First-principles data

- Hf$_2$O$_2$SeS (space group P4mm): r2SCAN+rVV10 volume of the conventional unit cell (6 atoms) 84.00 Å³
- Nb$_3$Se$_2$ (space group I4/mmm): DFT-r2SCAN volume of the unit cell (10 atoms) 202.9 Å³
- BaSrGa$_2$Si$_2$ (space group P4mm): HISS volume of the unit cell 157.6 Å³, number of formula units Z 1
- CaSb$_3$O$_7$ (space group Pnma): DFT-r2SCAN cell volume V (Z = 4) 647.2 Å³